## BaMnTeO₆ [P312, trigonal]
r2SCAN+U results
highest phonon frequency: 710 cm-1
highest longitudinal phonon frequency at gamma: 703 cm-1
mean phonon frequency: 384 cm-1
Debye temperature of the mean phonon frequency: 737 K
widest phonon gap: 81 cm-1
zero point energy: 71.4 meV/atom

## BaBiGaO4 [P21/m]
r2SCAN results
highest phonon frequency: 715 cm-1
highest longitudinal phonon frequency at gamma: 715 cm-1
mean phonon frequency: 285 cm-1
Debye temperature of the mean phonon frequency: 547 K
widest phonon gap: 76 cm-1
zero point energy: 53.0 meV/atom

## AgInTeSe [I2₁2₁2₁, orthorhombic]
r2SCAN+rVV10 results
highest phonon frequency: 211 cm-1
highest longitudinal phonon frequency at gamma: 211 cm-1
mean phonon frequency: 111 cm-1
Debye temperature of the mean phonon frequency: 214 K
widest phonon gap: 11 cm-1
zero point energy: 20.7 meV/atom

## ordered Ga₀.₅Al₀.₅Te [P6̄m2, hexagonal]
r2SCAN+rVV10 results
highest phonon frequency: 438 cm-1
mean phonon frequency: 160 cm-1
Debye temperature of the mean phonon frequency: 307 K
widest phonon gap: 101 cm-1
zero point energy: 29.7 meV/atom
isochoric specific heat at 298 K: 0.265 J/(g K)